Simulation summary

At the r2SCAN meta-GGA level, tetragonal NiRh₄IrGa₂ in P4/mmm shows a partial DOS of Ni 3d states at EF per eV and Ni atom of 0.87, a partial DOS of Rh 4d states at EF per eV and Rh atom of 0.64, a partial DOS of Ir 5d states at EF per eV and Ir atom of 1.12, a partial DOS of Ga 4s states at EF per eV and Ga atom of 0.072 and a partial DOS of Ga 4p states at EF per eV and Ga atom of 0.19. According to r2SCAN meta-GGA, monoclinic Y₂CoGa in P2₁/m has a partial DOS of Y 4d states at EF per eV and Y atom of 0.70, a partial DOS of Co 3d states at EF per eV and Co atom of 0.51, a partial DOS of Ga 4s states at EF per eV and Ga atom of 0.021 and a partial DOS of Ga 4p states at EF per eV and Ga atom of 0.60. According to r2SCAN meta-GGA, Ca4PdCu in C2/c has a partial DOS of Ca 3d states at EF per eV and Ca atom of 0.44, a partial DOS of Pd 4d states at EF per eV and Pd atom of 0.099 and a partial DOS of Cu 3d states at EF per eV and Cu atom of 0.039. At the r2SCAN+rVV10 level, monoclinic Y₆Sb₃PSe₂ in C2/m shows a partial DOS of Y 4d states at EF per eV and Y atom of 0.49, a partial DOS of Sb 5s states at EF per eV and Sb atom of 0.003, a partial DOS of Sb 5p states at EF per eV and Sb atom of 0.10, a partial DOS of P 3p states at EF per eV and P atom of 0.059 and a partial DOS of Se 4p states at EF per eV and Se atom of 0.060. According to r2SCAN meta-GGA, Ca2In9Sn in P4/mmm has a partial DOS of Ca 3d states at EF per eV and Ca atom of 0.36, a partial DOS of In 5s states at EF per eV and In atom of 0.099, a partial DOS of In 5p states at EF per eV and In atom of 0.30, a partial DOS of Sn 5s states at EF per eV and Sn atom of 0.084 and a partial DOS of Sn 5p states at EF per eV and Sn atom of 0.32. At the r2SCAN meta-GGA level, Sc2V3Ge4 in P21/c shows a partial DOS of Sc 3d states at EF per eV and Sc atom of 0.37, a partial DOS of V 3d states at EF per eV and V atom of 0.67, a partial DOS of Ge 4s states at EF per eV and Ge atom of 0.004 and a partial DOS of Ge 4p states at EF per eV and Ge atom of 0.087. At the r2SCAN meta-GGA level, Ti2Al3 in P4/m shows a partial DOS of Ti 3d states at EF per eV and Ti atom of 1.11 and a partial DOS of Al 3p states at EF per eV and Al atom of 0.17. According to r2SCAN meta-GGA, Pd2SnSb in Pbcm has a partial DOS of Pd 4d states at EF per eV and Pd atom of 0.24, a partial DOS of Sn 5s states at EF per eV and Sn atom of 0.078, a partial DOS of Sn 5p states at EF per eV and Sn atom of 0.41, a partial DOS of Sb 5s states at EF per eV and Sb atom of 0.064 and a partial DOS of Sb 5p states at EF per eV and Sb atom of 0.45. According to r2SCAN+rVV10, orthorhombic RbHgTe in Imm2 has a partial DOS of Hg 5d states at EF per eV and Hg atom of 0.001, a partial DOS of Te 5s states at EF per eV and Te atom of 0.001 and a partial DOS of Te 5p states at EF per eV and Te atom of 0.034. At the r2SCAN meta-GGA level, Mg6Ir11B5 in Pmm2 shows a partial DOS of Ir 5d states at EF per eV and Ir atom of 0.31 and a partial DOS of B 2p states at EF per eV and B atom of 0.12. At the r2SCAN meta-GGA level, V3NiIr2Ga2Al in Amm2 shows a partial DOS of V 3d states at EF per eV and V atom of 0.89, a partial DOS of Ni 3d states at EF per eV and Ni atom of 0.35, a partial DOS of Ir 5d states at EF per eV and Ir atom of 0.23, a partial DOS of Ga 4s states at EF per eV and Ga atom of 0.013, a partial DOS of Ga 4p states at EF per eV and Ga atom of 0.11 and a partial DOS of Al 3p states at EF per eV and Al atom of 0.096. At the r2SCAN meta-GGA level, rhombohedral PdVS₂ in R3m shows a partial DOS of Pd 4d states at EF per eV and Pd atom of 0.61, a partial DOS of V 3d states at EF per eV and V atom of 0.90 and a partial DOS of S 3p states at EF per eV and S atom of 0.17. At the r2SCAN meta-GGA level, rhombohedral SrAg₉Sn₂ in R3̄m shows a partial DOS of Sr 4d states at EF per eV and Sr atom of 0.39, a partial DOS of Ag 4d states at EF per eV and Ag atom of 0.034, a partial DOS of Sn 5s states at EF per eV and Sn atom of 0.069 and a partial DOS of Sn 5p states at EF per eV and Sn atom of 0.58. At the r2SCAN meta-GGA level, MnCoPt2 in P4/mmm shows a partial DOS of Mn 3d states at EF per eV and Mn atom of 0.26, a partial DOS of Co 3d states at EF per eV and Co atom of 0.43 and a partial DOS of Pt 5d states at EF per eV and Pt atom of 0.20. At the r2SCAN meta-GGA level, monoclinic Hf₄CS₅ in C2/m shows a partial DOS of Hf 5d states at EF per eV and Hf atom of 0.54, a partial DOS of C 2p states at EF per eV and C atom of 0.051 and a partial DOS of S 3p states at EF per eV and S atom of 0.13. According to r2SCAN+rVV10, monoclinic RhAuSb₆ in C2/m has a partial DOS of Rh 4d states at EF per eV and Rh atom of 0.57, a partial DOS of Au 5d states at EF per eV and Au atom of 0.27, a partial DOS of Sb 5s states at EF per eV and Sb atom of 0.096 and a partial DOS of Sb 5p states at EF per eV and Sb atom of 0.39. According to r2SCAN meta-GGA, orthorhombic V₁₂Rh₃Si in Pmmm has a partial DOS of V 3d states at EF per eV and V atom of 0.78, a partial DOS of Rh 4d states at EF per eV and Rh atom of 0.26 and a partial DOS of Si 3p states at EF per eV and Si atom of 0.11. According to r2SCAN meta-GGA, tetragonal HfCuSi in P4/nmm has a partial DOS of Hf 5d states at EF per eV and Hf atom of 0.58, a partial DOS of Cu 3d states at EF per eV and Cu atom of 0.087 and a partial DOS of Si 3p states at EF per eV and Si atom of 0.13. At the r2SCAN meta-GGA level, monoclinic Hf₂Ta₄Ge₃C₃ in C2/c shows a partial DOS of Hf 5d states at EF per eV and Hf atom of 0.60, a partial DOS of Ta 5d states at EF per eV and Ta atom of 0.72, a partial DOS of Ge 4s states at EF per eV and Ge atom of 0.026, a partial DOS of Ge 4p states at EF per eV and Ge atom of 0.30 and a partial DOS of C 2p states at EF per eV and C atom of 0.076. At the r2SCAN meta-GGA level, Zr4FeRh in P4/mcc shows a partial DOS of Zr 4d states at EF per eV and Zr atom of 0.90, a partial DOS of Fe 3d states at EF per eV and Fe atom of 0.64 and a partial DOS of Rh 4d states at EF per eV and Rh atom of 0.32. At the r2SCAN meta-GGA level, YAg8Zn4 in I4/mmm shows a partial DOS of Y 4d states at EF per eV and Y atom of 1.08, a partial DOS of Ag 4d states at EF per eV and Ag atom of 0.044 and a partial DOS of Zn 3d states at EF per eV and Zn atom of 0.007. According to r2SCAN meta-GGA, cubic TiWMnFe in F4̄3m has a partial DOS of Ti 3d states at EF per eV and Ti atom of 0.54, a partial DOS of W 5d states at EF per eV and W atom of 0.45, a partial DOS of Mn 3d states at EF per eV and Mn atom of 0.42 and a partial DOS of Fe 3d states at EF per eV and Fe atom of 0.58. According to r2SCAN meta-GGA, orthorhombic Au₃Ga₂Sn in Pmma has a partial DOS of Au 5d states at EF per eV and Au atom of 0.087, a partial DOS of Ga 4s states at EF per eV and Ga atom of 0.10, a partial DOS of Ga 4p states at EF per eV and Ga atom of 0.33, a partial DOS of Sn 5s states at EF per eV and Sn atom of 0.089 and a partial DOS of Sn 5p states at EF per eV and Sn atom of 0.41. According to r2SCAN meta-GGA, BaAg5In2 in Immm has a partial DOS of Ba 5d states at EF per eV and Ba atom of 0.71, a partial DOS of Ag 4d states at EF per eV and Ag atom of 0.046, a partial DOS of In 5s states at EF per eV and In atom of 0.074 and a partial DOS of In 5p states at EF per eV and In atom of 0.74. At the r2SCAN+rVV10 level, tetragonal La₁₀Ga₅Br₄ in I4/mcm shows a partial DOS of La 5d states at EF per eV and La atom of 0.62, a partial DOS of La 4f states at EF per eV and La atom of 0.063, a partial DOS of Ga 4s states at EF per eV and Ga atom of 0.009, a partial DOS of Ga 4p states at EF per eV and Ga atom of 0.18 and a partial DOS of Br 4p states at EF per eV and Br atom of 0.022. According to r2SCAN meta-GGA, triclinic NbPd₄Cu₅ in P1̄ has a partial DOS of Nb 4d states at EF per eV and Nb atom of 1.47, a partial DOS of Pd 4d states at EF per eV and Pd atom of 0.25 and a partial DOS of Cu 3d states at EF per eV and Cu atom of 0.14. At the r2SCAN meta-GGA level, monoclinic CaNi₂Sn₃ in C2/m shows a partial DOS of Ca 3d states at EF per eV and Ca atom of 0.29, a partial DOS of Ni 3d states at EF per eV and Ni atom of 0.43, a partial DOS of Sn 5s states at EF per eV and Sn atom of 0.065 and a partial DOS of Sn 5p states at EF per eV and Sn atom of 0.30. At the r2SCAN meta-GGA level, monoclinic Ni₅Cu₂Ga₂ in C2/m shows a partial DOS of Ni 3d states at EF per eV and Ni atom of 0.89, a partial DOS of Cu 3d states at EF per eV and Cu atom of 0.13, a partial DOS of Ga 4s states at EF per eV and Ga atom of 0.068 and a partial DOS of Ga 4p states at EF per eV and Ga atom of 0.24. According to r2SCAN meta-GGA, Ca3PtAu2 in Cmmm has a partial DOS of Ca 3d states at EF per eV and Ca atom of 0.56, a partial DOS of Pt 5d states at EF per eV and Pt atom of 0.10 and a partial DOS of Au 5d states at EF per eV and Au atom of 0.037. According to r2SCAN meta-GGA, cubic MgHfIrPd in F4̄3m has a partial DOS of Hf 5d states at EF per eV and Hf atom of 0.60, a partial DOS of Ir 5d states at EF per eV and Ir atom of 0.35 and a partial DOS of Pd 4d states at EF per eV and Pd atom of 0.25. At the r2SCAN meta-GGA level, hexagonal Co₆RhPt in P6̄m2 shows a partial DOS of Co 3d states at EF per eV and Co atom of 0.80, a partial DOS of Rh 4d states at EF per eV and Rh atom of 0.56 and a partial DOS of Pt 5d states at EF per eV and Pt atom of 0.28. At the r2SCAN meta-GGA level, Ba4Rh3Cu in Pmm2 shows a partial DOS of Ba 5d states at EF per eV and Ba atom of 0.36, a partial DOS of Rh 4d states at EF per eV and Rh atom of 0.65 and a partial DOS of Cu 3d states at EF per eV and Cu atom of 0.17.